Computed values

DFT (LDA) run on Al₈C₃SiGe₂ (Cm) (remark: doubtful: the cell and its end members may not have kept one structure) finished: ΔH_mix relative to Al₈C₃Si₃ (Cm) and Al₈C₃Ge₃ (Cm) = -2.350 meV atom⁻¹